Computed values

r²SCAN+rVV10 gives PdTeS (space group Pc) a unit cell volume of 138.3 Å³ and a number of formula units Z of 2. DFT (r2SCAN) gives Y₃Mg₃Cu₂Ag (space group P-62m) a unit cell volume of 198.6 Å³, a number of formula units Z of 1 and a volume per atom of 22.07 Å³. DFT (PBEsol) gives cubic perovskite PbSnO₃ a conventional cell volume (5 atoms) of 67.91 Å³. DFT (r2SCAN) predicts that In(OH)3 (space group R-3) has a volume of the conventional unit cell (hexagonal axes) of 761.9 Å³ and a number of atoms in the cell of 84. DFT (r2SCAN) predicts that ordered Mg₀.₅Hg₀.₅PbP₂ (space group I-4) has a cell volume (16 atoms) of 427.8 Å³. r²SCAN+rVV10 predicts that Ba₂PrInSe₅ (space group Cmc2₁) has a unit cell volume of 1102 Å³, a number of atoms in the cell of 36 and a volume per atom of 30.62 Å³. r²SCAN+rVV10 predicts that BiScS₂ (space group C2/c) has a unit cell volume of 391.0 Å³ and a number of atoms in the cell of 16. HISS predicts that Pb₆S₅ (space group C2/m) has a unit cell volume of 604.9 Å³, a number of formula units Z of 2 and a volume per atom of 27.49 Å³. DFT (PBE) predicts that AgIn₂ (space group R3m) has a unit cell volume (hexagonal axes, 9 atoms) of 214.9 Å³. DFT (r2SCAN) predicts that MnTa₂N₄ (space group Fd-3m) has a volume of the conventional unit cell (56 atoms) of 678.7 Å³. r²SCAN+rVV10 predicts that BaSrSm₄O₈ (space group Pmc2₁) has a unit cell volume of 443.2 Å³ and a number of formula units Z of 2. DFT (PBEsol) gives SrLaAuSTe2 (space group Cmcm) a cell volume V (Z = 4) of 669.8 Å³. DFT (PBEsol) predicts that Mg₅Ir₆Al (space group Immm) has a unit cell volume (Z = 2) of 345.5 Å³ and a volume per atom of 14.39 Å³. DFT (r2SCAN) predicts that Na₂Mg₂IO₆ (space group C2/m) has a cell volume (Z = 2) of 269.9 Å³. DFT (r2SCAN) gives Ba2SrGa2Si2 (space group Immm) a conventional cell volume of 409.4 Å³ and a number of formula units Z of 2. DFT (r2SCAN) predicts that RbNa₂BN₂ (space group I4/mmm) has a unit-cell volume (Z = 2) of 188.8 Å³.